First-principles data

CoFe3V2O10 (P1) by a test of r²SCAN+U's magnetic order (no splitting calculated) (remark: not an altermagnet) -> HSE06-calculated average altermagnetic (AM) splitting of opposite-spin bands 0.000 eV
MgMoO3 (Cc) by a test of r²SCAN+U's magnetic order (no splitting calculated) (remark: not an altermagnet) -> HSE06-calculated average altermagnetic (AM) splitting of opposite-spin bands 0.000 eV
NaCrTe2 (P-3m1) by a test of r²SCAN's magnetic order (no splitting calculated) -> HSE06-calculated average altermagnetic (AM) splitting of opposite-spin bands 0.000 eV
VTe (P4/nmm) by a test of r²SCAN+rVV10's magnetic order (no splitting calculated) (remark: not an altermagnet) -> HSE06-calculated average altermagnetic (AM) splitting of opposite-spin bands 0.000 eV